Simulation summary

GGA-PBE run on rock-salt TiC, [110]–[001] shear strain: +3.38% finished: density of states within about 0.2 eV of the Fermi level = 0.154 states/eV per atom, mean Fermi velocity = 5.360 10⁵ m/s, Drude plasma energy (mean over directions) = 3.631 eV, resistivity times mean free path, ρλ (mean over directions) = 22.98 10⁻¹⁶ Ω m², energy relative to the unstrained cell = 5.849 meV/atom, shear stress = 5.542 GPa
G₀W₀@r²SCAN (with r²SCAN's spin-orbit coupling added) run on orthorhombic PbSnS2 (No. 26) finished: theoretical least direct gap by G0W0 with spin-orbit coupling = 1.34 eV, theoretical excess of the least direct gap over the band gap by G0W0 with spin-orbit coupling = 0.35 eV
GW (G₀W₀@PBE) run on wurtzite MgSe finished: theoretical smallest direct gap = 4.076 eV [measured: MgSe (zinc blende, F-43m): band gap = 4.05 eV (300 K)]
GGA-PBEsol run on AlB2-type TiB2 (No. 191) finished: resistivity from phonons at 300 K (in the basal plane) = 5.989 μΩ cm, resistivity from phonons at 300 K (along c) = 7.555 μΩ cm, electron-phonon coupling constant λ = 0.113, electrons' mean free path at 300 K = 41.30 nm [measured: resistivity = 7 μΩ cm, resistivity = 6.5 μΩ cm (single crystal, along c, 293 K)]
r²SCAN run on tetragonal CaHf4O9 (No. 82) finished: theoretical band gap = 4.78 eV
r²SCAN+rVV10 run on ilmenite-type TlSbO3 finished: density-of-states mass of the electrons = 4.17 mₑ, electron mass in the lightest direction = 1.10 mₑ, electron mass in the heaviest direction = 2.41 mₑ, electrons' distance to the next band at their edge = 2.10 eV, density-of-states mass of the holes = 0.86 mₑ, hole mass in the lightest direction = 0.70 mₑ
a learned potential, Reuss's bound at 300 K, on a structure that the potential relaxed and DFT didn't run on Zr7Sn (P-6m2) finished: Reuss bulk modulus at 300 K by a learned potential = 100.9 GPa
GGA-PBE run on zinc-blende ZnS (F-43m), +0.8% biaxial strain in the (001) plane finished: hole mass (harmonic mean over directions) = 0.370 m_e [measured: unstrained ZnS (zincblende, F-43m): hole mass = 0.59 m_e (300 K)]
GGA-PBE run on D022 TaAl3 (I4/mmm), (100) surface, 7.7 Å film finished: surface energy = 1.98 J/m2
r²SCAN+rVV10 run on monoclinic As2TeSe2 (No. 14) finished: formation energy = -0.10 eV/atom
r²SCAN+rVV10 run on orthorhombic KNaPdS2 (No. 59) finished: density = 3.60 g/cm³, energy above competing phases = 13 meV/atom, cohesive energy = 3.55 eV/atom
GGA-PBEsol run on cubic KNa2Sb (No. 225), P = 1.5 GPa finished: volume = 26.6 Å³/atom